Calculated properties

AgBe4SbO7 in P6_3mc | DFT (r2SCAN) | electron mass (in the ab plane) 0.38 m_e | electron mass (along c) 0.43 m_e
NbCoGa in P6_3/mmc | DFT (r2SCAN) | nearest neighbours (Co–Ga) 2.44 Å | nearest neighbours (Nb–Nb) 2.75 Å
C20H26N4 in P-1 | r²SCAN+rVV10 | elastic constant (C24) 0.4 GPa | elastic constant (C25) -0.3 GPa | elastic constant (C26) -2.7 GPa | elastic constant (C34) -0.3 GPa | elastic constant (C35) -2.5 GPa | elastic constant (C36) 1.9 GPa
Bi2Pt2O7 in Fd-3m, C_O, 48f position, fractional coordinates 0.42, 0.12, 0.12, with the compound's decomposition products as reservoirs | r²SCAN with HSE06 band edges (remark: further charges may be stable) | formation energy with Fermi level at valence band top (charge 0) 6.00 eV | formation energy with Fermi level at valence band top (charge -1) 7.21 eV | formation energy with Fermi level at valence band top (charge -2) 9.62 eV